First-principles data

formula & symmetry & theory & result \\
\hline
tetragonal InGaSe2 & #123 & LDA & unit cell volume 86.84 Å³; number of atoms in the cell 4 \\
hexagonal RuCo3 & #187 & PET-OMat-S (machine-learned potential) & volume of the conventional unit cell (Z = 1) 46.94 Å³ \\